First-principles data

DFT-HSE06 predicts that a Mo_In center in tetragonal In2MoO6 (P4_2/mnm, tetragonal) has a transition level above valence band (+3/+2) of 1.96 eV and a transition level below conduction band (+3/+2) of 0.35 eV.

r2SCAN+rVV10 predicts that YIn2GaS6 (C2/c) has an electron density of states mass of 0.80 m_e, an effective density of conduction states at 300 K of 1.8e+19 per cm³, a distance to the next conduction band of 0.26 eV, a hole mass of 1.0 m_e, a hole density of states mass of 1.2 m_e and an effective density of valence states at 300 K of 3.4e+19 per cm³.

DFT-r2SCAN predicts that tetragonal Ba2CaMg (P4mm, tetragonal) has a width of hyperbolic range of 0.00 eV and a mean interband ε2 from 800 to 2500 nm of 31.

DFT-r2SCAN gives Ca2NiPt2 (Immm) a resistivity at 300 K of 14 μΩ cm.

rev-vdW-DF2 gives a 2D sheet of Sc2Se3 (parallel bilayer, Se-on-Sc stacking) a calculated smallest direct gap of 1.819 eV.

r2SCAN+rVV10 predicts that triclinic MgBiSbF12 (P1, triclinic) ((001) biaxial strain, ε = +3%) has a volume of 13 Å³/atom.

r2SCAN+rVV10 gives hexagonal BeMoN2 (P6_3mc, hexagonal) a volume of 9 Å³/atom.

WC gives Hf6TiMoC6N2 (Imm2) a calculated band gap of 0.0 eV.

DFT-r2SCAN predicts that hexagonal Ba2Sr3Al5Ge (P-6m2, hexagonal) (remark: metallic, and in good metals electrons carry most of the heat) has a bulk over shear modulus of 1.64, a longitudinal sound speed of 4.15 km/s, a transverse sound speed of 2.41 km/s, a mean sound speed of 2.67 km/s, a Debye temperature of 258 K and a minimum lattice thermal conductivity of 0.52 W/(m K).

DFT-HSE06 predicts that rhombohedral Ga2TeS (R3m, rhombohedral) has a lowest optical phonon at the zone centre (negative if imaginary) of 71.38 cm⁻¹.

DFT (LDA) predicts that tetragonal Al2Ir (P4/mmm, tetragonal) has a density of states within about 0.4 eV of the Fermi level of 0.325 states/eV per atom.

DFT-r2SCAN gives hexagonal YRu3B2 (P6/mmm, hexagonal) a resistivity at 300 K of 37 μΩ cm.

DFT-PBEsol gives monoclinic CaCdMn8As4 (P2/m, monoclinic) (remark: doubtful: the cells may be in different spin or electronic states, so their differences needn't come from the stated change) a density of states within about 0.4 eV of the Fermi level of 0.793 states/eV per atom, a spin polarisation near the Fermi level of 18.89 % and a largest spin moment on one atom of 2.328 μB.

r2SCAN+rVV10 gives orthorhombic LiSCN (Pnma, orthorhombic) a rms displacement along one axis at 0 K (Li) of 0.102 Å, a rms displacement along one axis at 0 K (C) of 0.066 Å, a rms displacement along one axis at 0 K (N) of 0.076 Å and a rms displacement along one axis at 0 K (S) of 0.062 Å.

r2SCAN+rVV10 predicts that monoclinic CsBaNbS4 (P2_1/m, monoclinic) has an energy above hull of 23 meV/atom, a cohesive energy of 4.86 eV/atom and a density of 3.63 g/cm³.

r2SCAN+rVV10 gives orthorhombic LiHgBr3 (Cmc2_1, orthorhombic) a hole mass (along c) of 1.5 m_e, a hole mass (along a) of 1.9 m_e and a hole mass (along b) of 2.5 m_e.

r2SCAN+rVV10 gives rhombohedral Y8AuTe4Se3 (R-3m, rhombohedral) a mean interband ε2 from 800 to 2500 nm of 22.

DFT-r2SCAN gives rhombohedral Y3Zn2Al7 (R-3m, rhombohedral) a plasma frequency of 3.08 eV, a rms Fermi velocity of 5.19 ×10⁵ m/s, a resistivity times mean free path of 28.4 ×10⁻¹⁶ Ω m², a lowest plasma frequency of 3.02 eV, a highest plasma frequency of 3.19 eV and a resistivity times mean free path along best axis of 26.2 ×10⁻¹⁶ Ω m².

r2SCAN+rVV10 gives monoclinic TlGa2Cl8 (C2/m, monoclinic) a field gradient Vzz (Tl) of 9.29 ×10²¹ V/m², a field gradient's asymmetry (Tl) of 0.57, a field gradient Vzz (Ga) of -4.84 ×10²¹ V/m², a field gradient's asymmetry (Ga) of 0.04, a quadrupole coupling size (Ga) of 20.0 MHz and a highest NQR line (Ga) of 10.0 MHz.

MACE-MPA-0 (machine-learned potential) predicts that Sr3GeS (Pm-3m) has a formation energy of -0.9 eV/atom.

r2SCAN with HSE06 band edges predicts that the nitinol/zinc sulfide (110) metal-semiconductor junction (remark: this method failed its lab check) has an electron barrier of 1.08 eV and a hole barrier of 2.28 eV.

r2SCAN+rVV10 predicts that monoclinic Tl2LaYSe4 (P2/m, monoclinic) has a mean Bader basin volume (Tl) of 31.4 Å³, a mean Bader basin volume (La) of 21.9 Å³, a mean Bader basin volume (Y) of 15.6 Å³ and a mean Bader basin volume (Se) of 35.2 Å³.

r2SCAN+U shifted to the HSE06 gap gives tetragonal CaCoF4 (I4/mcm, tetragonal) an onset of direct absorption at 1 per μm of 6.05 eV, a calculated onset above band gap of 0.73 eV, an onset of direct absorption at 10 per μm of 6.90 eV, a direct absorption at 589 nm of 0.00 per μm and an efficiency of an ideal solar cell 0.5 μm thick by direct absorption of 0.0 %.

DFT-r2SCAN predicts that tetragonal Mg2LiNi (P4/mmm, tetragonal) has a density of 3.012 g/cm³, a mean distance to the nearest neighbour of 2.735 Å, a lattice constant a of 4.492 Å, a lattice constant c of 3.121 Å and a mean distance from the Li site to its 14 nearest neighbours of 2.916 Å.

r2SCAN+rVV10 gives cubic Hg3BeTe4 (P-43m, cubic) a formation energy of -0.2 eV/atom.

DFT-r2SCAN predicts that monoclinic Ba6PdAg2Au (P2_1/c, monoclinic) has a volume of 42 Å³/atom.

DFT-r2SCAN gives trigonal InB2AsSb2 (P3m1, trigonal) (remark: without LO-TO splitting) a highest zone-center phonon of 615 cm-1.

DFT-r2SCAN gives the (130) face of tetragonal TaNb4Fe4P4 (I4/m, tetragonal) a work function of 4.3 eV.

r2SCAN+rVV10 predicts that orthorhombic Rb2AuBi (Cmcm, orthorhombic) has a magnetic moment of 0.0 μB/atom.

r2SCAN+U+rVV10 gives triclinic CaCr2F12 (P-1, triclinic) a bulk modulus of 19 GPa.

DFT-HSE06 predicts that cubic NbRuCuSn (F-43m, cubic) has a calculated band gap of 0.6 eV.

r2SCAN+rVV10 gives K2Ba3Br8 (Cmmm) a volume of 37 Å³/atom.